Calculated properties

| Formula | Space group | System | Method | Remark | net magnetic moment μ [Bohr magnetons per atom] | expt. |
|---|---|---|---|---|---|---|
| MnPd$_{4}$Cu$_{3}$ | P4/mmm, #123 | - | r2SCAN meta-GGA | - | 0.0 | - |
| Sc$_{2}$CuSi | P2$_{1}$/m, #11 | - | r2SCAN meta-GGA | - | 0.0 | - |
| Mn$_{2}$Mo$_{3}$Pt$_{2}$Ni$_{3}$ | P4/mmm, #123 | -2% biaxial strain in the (110) plane | GGA-PBEsol | doubtful: a reported test of magnetic order or of stability may not show what is said of it | 0.8 | - |
| TaW$_{2}$ReB$_{2}$ | Fmm2, #42 | - | r2SCAN meta-GGA | - | 0.0 | - |
| RhV$_{2}$Se$_{4}$ | C2/m, #12 | - | r2SCAN meta-GGA | - | 0.0 | - |
| KHg$_{2}$ZnF$_{8}$ | P$\bar{1}$, #2 | - | r2SCAN meta-GGA | - | 0.1 | - |
| tavorite-type LiFe(SO$_{4}$)F | - | - | r2SCAN+U | - | 0.0 | - |
| NiZn$_{2}$ | Cmm2, #35 | - | r2SCAN meta-GGA | - | 0.0 | - |
| CrBiO3 | Pm-3m | on the lattice of TiBiO3 | r2SCAN meta-GGA | - | 0.6 | unstrained CrBiO3 (C2/c): saturation moment per atom 0.01 μB (in a saturating field, approximate weak net moment of antiferromagnet, below 120 K) |
| Sr4Ru2WO12 | R-3 | - | r2SCAN meta-GGA | - | 0.0 | - |
| AgNiInF$_{6}$ | P$\bar{3}$1c, #163 | - | r2SCAN+U | - | 0.0 | - |
| SrLa2Fe2O7 | I4/mmm | - | r2SCAN+U | - | 0.0 | - |
| GeSiO$_{4}$ | C222$_{1}$, #20 | - | r2SCAN meta-GGA | - | 0.0 | - |
| Y$_{4}$GaN$_{5}$ | P2$_{1}$/c, #14 | - | r2SCAN meta-GGA | - | 0.0 | - |
| Sc$_{2}$CdN | Pmmn, #59 | - | r2SCAN meta-GGA | the magnetic order is undecided | 0.1 | - |
| CaPt$_{2}$Ga$_{2}$ | - | slab model of the (100) surface, about 8 Å thick (on the ordered crystal's own axes), with Eu for the outermost Ca | r2SCAN meta-GGA | - | 0.7 | - |